| Compound | Space group | Case | Functional | Result |
|---|---|---|---|---|
| Au2Cd | Immm | wavelength: 633, thickness: 10 | PBEsol | b* color value (+ yellow, − blue) 12; chroma C* 12; α_sol (flat surface) 19 %; visible light transmission (VLT) at 10 nm film thickness 43 %; width of the hyperbolic energy window 0.00 eV; reflectance contrast between polarisations at 633 nm 3 points |
| Pd2Te2Tl | I4/mmm | wavelength: 633, thickness: 10 | PBE | b* color value (+ yellow, − blue) -13; chroma C* 13; α_sol (flat surface) 47 %; luminous transmittance T_lum at a film thickness of 10 nm 41 %; width of the hyperbolic energy window 0.00 eV |
| HfN3Zr2 | I4/mmm | wavelength: 633, thickness: 10 | r2SCAN | b* color value (+ yellow, − blue) 7; chroma C* 7; α_sol (flat surface) 15 %; luminous transmittance T_lum at a film thickness of 10 nm 54 %; width of the hyperbolic energy window 0.14 eV |
| InWO3 | Pm-3m | wavelength: 633, thickness: 200 | PBEsol | b* color value (+ yellow, − blue) 11; chroma C* 14; α_sol (flat surface) 54 %; visible light transmission (VLT) at 200 nm film thickness 0.0 %; width of the hyperbolic energy window 0.00 eV; reflectance contrast between polarisations at 633 nm 0 points |
| Zr3ZnC | Pm-3m | wavelength: 633, thickness: 10 | PBEsol | b* color value (+ yellow, − blue) -5; chroma C* 6; α_sol (flat surface) 49 %; visible light transmission (VLT) at 10 nm film thickness 20 %; width of the hyperbolic energy window 0.00 eV; reflectance contrast between polarisations at 633 nm 0 points |